Calculated properties

| crystal | space group | system | lab value | theory | result |
|---|---|---|---|---|---|
| cubic silver copper cobalt oxide (AgCu3Co4O12) | No. 204 | - | - | r2SCAN+U | g(EF) 0.53 per eV per atom |
| CrCoP2 | Pmn21 | - | - | DFT (r2SCAN) | net magnetic moment μ 0.55 μ_B/atom |
| orthorhombic Co5Ga6 intermetallic | No. 71 | -2% [100] uniaxial strain | - | PET-OMat-S (machine-learned potential) | strain energy 3.210 meV per atom; uniaxial tensile stress (negative in compression) -4.039 GPa |
| rhombohedral AgV(SO4)2(10-14) surface | No. 148 | O-terminated, with O and O beneath | - | r2SCAN+U | change in distance of the outermost O atoms from the slab midplane on relaxation -0.16 Å |
| tetragonal MgZr2Rh intermetallic | No. 99 | - | - | PET-OMAD-S (machine-learned potential) | lowest Γ-point phonon frequency excluding acoustic modes (imaginary reported as negative) 121.9 cm-1 |
| hexagonal Sc2PSb | No. 194 | - | - | TM | DOS within ~0.2 eV of EF 0.420 states/eV per atom |
| La2Ir5Cu5 | Pmmm | - | - | DFT (r2SCAN) | computed band gap in the presence of spin-orbit coupling 0.00 eV |
| Rh4Pt5 | I4/mmm | - | - | DFT (r2SCAN) | E_form -0.02 eV per atom |
| monoclinic BaAgNiAl5 intermetallic | No. 12 | +1.5% axial strain along [010] at fixed cross-section | - | DFT-PBEsol | DOS within ~0.4 eV of EF 0.326 states/eV per atom; strain energy 1.614 meV per atom; uniaxial tensile stress (negative in compression) 1.837 GPa |
| ottemannite Sn2S3 | No. 62 | N on the S site (N_S), 4c lattice site at (0.02, 0.25, 0.39) in reduced coordinates | - | hybrid DFT (HSE06) | zero-phonon line energy E_ZPL for capture of an electron by the defect with charge 0 1.01 eV; lattice reorganization energy λ (e⁻ capture, initial q = 0) 0.45 eV; average phonon energy for electron capture in charge state 0 34 meV; lower limit of the Huang-Rhys parameter for electron capture at q = 0 13.3; classical electron capture barrier for charge state 0 0.17 eV; vertical emission energy for radiative electron capture by the 0 state 0.56 eV |
| orthorhombic Cr2SiO4(111) surface | No. 70 | Cr-terminated, with O beneath | - | r2SCAN+U | surface energy σ 0.77 J/m^2 |
| LuSeO3F | P21/m | (010) surface, 10.3 Å film | - | DFT (r2SCAN) | surface energy σ 0.53 J/m^2 |
| orthorhombic Li3NiScVMo2O8 | No. 21 | - | - | r2SCAN+U | E_form -2.27 eV per atom |
| rhombohedral EuY(BO3)2 | No. 148 | - | - | DFT (r2SCAN) | E_form -3.15 eV per atom |
| inverse Heusler Mn2NiGe | - | - | - | DFT (r2SCAN) | plasma frequency ωp 3.56 eV; root-mean-square Fermi velocity 3.46 ×10⁵ m/s; resistivity–mean free path product (ρλ) 14.5 ×10⁻¹⁶ Ω m²; degree of transport spin polarisation -7 % |
| 6R-PbI2 | - | - | PbI2 (P-3m1): formation enthalpy = -42 kcal/mol (298 K) | RPA@r2SCAN | E_form -0.88 eV per atom |
| tetragonal RhPdZnAl intermetallic | No. 99 | - | - | hybrid DFT (HSE06) | elastic modulus C13 143.4 GPa; elastic modulus C33 223.9 GPa; elastic modulus C44 95.49 GPa; Poisson's ratio (Voigt–Reuss–Hill average) 0.319; polycrystalline P-wave velocity 5.446 km s⁻¹; polycrystalline shear wave velocity 2.808 km s⁻¹ |
| orthorhombic Y4ON | No. 22 | - | - | DFT-PBEsol | DOS within ~0.4 eV of EF 0.765 states/eV per atom; mixing enthalpy with respect to I41/amd Y2O and I41/amd Y2N -12.29 meV per atom |
| BaSi2O2N2 | Pbcn | N vacancy | - | hybrid DFT (HSE06) | (0/1-) acceptor level above the valence band 3.90 eV; (0/1-) acceptor level below the conduction band 0.54 eV |
| α-GeTe | No. 160 | Ti on the Ge site (Ti_Ge), at the chemical potential limit most favorable to the defect | - | r2SCAN+rVV10 with HSE06 band edges | defect formation energy E^f for a mid-gap Fermi level 1.43 eV |
| Pd3CuGa2 | C2/c | Au substituting for Cu, 1 in 4 | - | hybrid DFT (HSE06) | DOS within ~0.4 eV of EF 0.210 states/eV per atom |
| triclinic PdSe6Br2 | No. 2 | - | - | r2SCAN+rVV10 | bulk modulus B0 21 GPa |
| hexagonal LiCeSn intermetallic | No. 186 | - | - | DFT (r2SCAN) | net magnetic moment μ 0.09 μ_B/atom |
| Ba5Mg4In | P4/mmm | - | - | DFT (r2SCAN) | plasma frequency ωp 3.18 eV; root-mean-square Fermi velocity 4.57 ×10⁵ m/s; resistivity–mean free path product (ρλ) 23.5 ×10⁻¹⁶ Ω m²; minimum plasma frequency 2.55 eV; highest plasma frequency ωp in any direction 3.45 eV; ρ0λ along the best axis 19.8 ×10⁻¹⁶ Ω m² |